Calculated properties

* YMgIn (P-62m): DFT-r2SCAN net moment 0.00 μB/atom
* CaBi3Ru4O14 (C2): DFT-r2SCAN states at the Fermi level per eV per atom of its element (Ca 3d) 0.007, states at the Fermi level per eV per atom of its element (Bi 6s) 0.021, states at the Fermi level per eV per atom of its element (Bi 6p) 0.098, states at the Fermi level per eV per atom of its element (Ru 4d) 0.79, states at the Fermi level per eV per atom of its element (O 2p) 0.079
* Ba3BeN2O (P4/mmm): AFQMC cohesive energy 4.461 eV/atom
* Tl2ThTe3 (C2/m): r2SCAN+rVV10 lattice thermal conductivity in its best direction at 300 K by the Boltzmann equation in r2SCAN 0.87 W/(m K)
* Sr2CaAl2Sb4 (C2/m): r2SCAN+rVV10 states at Fermi level with spin-orbit coupling 0.03 per eV per atom
* LiIn2TiCl6 (P-1): r2SCAN+U mean electron mass 5.70 m_e
* ordered In0.5Ga0.5Sb (P2/m), on the lattice of InAuSb2: mBEEF (remark: doubtful) mean Fermi velocity 8.742 10⁵ m/s
* TiW2Ir9 (P4/mmm): DFT-r2SCAN nearest neighbours (W–Ir) 2.68 Å, nearest neighbours (Ir–Ir) 2.72 Å, nearest neighbours (Ti–Ir) 2.73 Å